DFT results

Nb2Ti (No. 139); r²SCAN; unit cell volume (6 atoms) 106.1 Å³; volume per atom 17.68 Å³
B20 PtAl (P213); revPBE+D3; unit cell volume 112.9 Å³; number of formula units Z 4
Ag2TiBaSb4 (No. 99); PET-OMAD-S (machine-learned potential); unit cell volume 198.1 Å³; number of atoms in the cell 8; volume per atom 24.76 Å³
AuF4 (No. 14); r2SCAN+rVV10; conventional cell volume (Z = 2) 130.6 Å³
C6H9O9P3 (No. 2); r2SCAN+rVV10; volume of the conventional unit cell (Z = 2) 537.3 Å³
NiAs-type CuSn; PW91; cell volume V 78.07 Å³; number of atoms in the cell 4
Ta2TiB6 (No. 191); r²SCAN; cell volume V (9 atoms) 80.19 Å³
B2 NaCl; r²SCAN; cell volume 41.44 Å³; number of atoms in the cell 2; volume per atom 20.72 Å³
Sn6AuPd (No. 148); r²SCAN; conventional cell volume (hexagonal axes) 596.1 Å³; number of atoms in the cell 24
CuRb2Cl3F (No. 38); r2SCAN+U+rVV10; cell volume 384.2 Å³; number of atoms in the cell 14
ZnPbK2As2 (No. 187); PET-OMat-S (machine-learned potential); conventional cell volume 199.9 Å³; number of formula units Z 1; volume per atom 33.31 Å³
SnHf2 (No. 139); r²SCAN; cell volume V (6 atoms) 130.0 Å³
Sn5Cs2Xe3S10 (No. 12); r²SCAN; volume of the conventional unit cell (Z = 2) 1179 Å³; volume per atom 29.48 Å³
ZnCa4 (No. 139); r²SCAN; cell volume (10 atoms) 352.2 Å³
ZrSi2 (Cmcm); HSEsol; unit-cell volume 194.9 Å³; number of formula units Z 4; volume per atom 16.24 Å³
FrYbMnSe3 (Cmcm); r2SCAN+rVV10; conventional cell volume 736.3 Å³; number of atoms in the cell 24